Simulation summary

| Crystal | Symmetry | System | Method | Relative volume change [%] |
|---|---|---|---|---|
| rutile SnO2 | P42/mnm | at 12 GPa | PBEsol | -5.414 |
| trigonal ZnSiN<sub>2</sub> | P3m1 | under an applied pressure of 4.5 GPa | PBEsol | -2.293 |